Computed values

Q: What does r2SCAN meta-GGA give for BiPd6Se in R-3m?
A: The unscreened Drude plasma energy is 4.27 eV, the lowest unscreened intraband plasma energy over electric-field directions is 3.93 eV, the fraction of incident sunlight absorbed by an opaque specimen is 40 %, the light transmittance τ_v of a 10 nm layer is 24 %, the width of the hyperbolic region is 0.00 eV and the absorptive part ε_2 of the interband dielectric function averaged from 800 to 2500 nm is 39.

Q: What does r2SCAN meta-GGA give for CuRh4Ti3 in P4/mmm?
A: The volume-normalized absorption cross section of a small nanosphere in water (400–700 nm) is 8.1 μm²/μm³ and the volume-normalized absorption cross section of a small nanosphere in water (700–1350 nm) is 4.3 μm²/μm³.

Q: What does r2SCAN meta-GGA give for Th3Si2S in Immm?
A: The ΔH_f is -1.22 eV per atom.

Task: estimate the r2SCAN meta-GGA result for Y2H2S in P-3m1.
Answer: Drude plasma energy ħΩ_p 3.53 eV, rms band velocity at the Fermi level 7.21 ×10⁵ m/s, product of electrical resistivity ρ and carrier mean free path λ 28.9 ×10⁻¹⁶ Ω m², lowest Drude plasma frequency 3.28 eV, ω_p,max 3.99 eV and ρλ product along the best axis 24.5 ×10⁻¹⁶ Ω m²

Task: estimate the r2SCAN meta-GGA result for GaInK2F6 in R-3.
Answer: in-plane (ab) hole effective mass 2.8 m₀ and hole effective mass along [001] 3.3 m₀

Task: estimate the r2SCAN meta-GGA result for NbPdPtAl in P4mm.
Answer: magnitude of the Pd quadrupole coupling constant 40.1 MHz, highest zero-field quadrupole resonance frequency of the Pd nuclei 12.0 MHz, zz component of the Al electric-field-gradient tensor in its principal axis system -0.15 ×10²¹ V/m², EFG asymmetry (Al) 0.00, magnitude of the Al quadrupole coupling constant 0.541 MHz and highest zero-field quadrupole resonance frequency of the Al nuclei 0.162 MHz

Task: estimate the r2SCAN meta-GGA result for Zr6AsSe2 in Pnnm.
Answer: 4d orbital population per Zr atom (occupied states) 3.2, E_F-referenced center of mass of the occupied Zr 4d partial DOS -1.86 eV, 4s orbital population per As atom (occupied states) 1.5, E_F-referenced center of mass of the occupied As 4s partial DOS -11.92 eV, 4p orbital population per As atom (occupied states) 3.7 and E_F-referenced center of mass of the occupied As 4p partial DOS -4.06 eV

Task: estimate the r2SCAN meta-GGA result for AlGa2Mn5 (112) in I4/mmm.
Answer: E_surf 1.57 J m-2

Task: estimate the r²SCAN+rVV10 result for Au2Y6TeSe3 in C2/m.
Answer: Im ε_inter at ħω = 0.5 eV 42, Im ε_inter at ħω = 0.75 eV 29, Im ε_inter at ħω = 1 eV 22, Im ε_inter at ħω = 1.25 eV 17, Im ε_inter at ħω = 1.5 eV 14 and Im ε_inter at ħω = 2 eV 8.9

Task: estimate the Boltzmann equation in r²SCAN result for PtIrTaTiGe2 in Pmm2 (temperature: 300).
Answer: directionally averaged lattice contribution to the thermal conductivity at 300 K (DFT, r2SCAN) 22.8 W m-1 K-1, minimum principal component of κ_ph(300 K) from the BTE at the r²SCAN level 20.08 W m-1 K-1, κ_L,max/κ_L,min at 300 K (r2SCAN, BTE) 1.21, average phonon broadening relative to mode frequency at 300 K from the BTE with the r2SCAN functional 0.30 % and wave-like tunneling fraction of the lattice thermal conductivity at 300 K from the Boltzmann transport equation with r2SCAN 0.26 %

Task: estimate the r²SCAN-L result for VMnBa2O6 in Fm-3m (at p = 10 GPa) (remark: doubtful).
Answer: N(E) within ~0.2 eV of E_F 0.225 states/eV per atom, spin polarization near the Fermi level -80.80 % and largest local spin magnetic moment μ_spin 2.259 Bohr magnetons

Q: What does r2SCAN meta-GGA give for Zn2Ag4Mg2Ba3 in P-3m1?
A: The optical dielectric constant (real part, 633 nm) is -12 and the imaginary relative permittivity (2nk) at 633 nm is 12.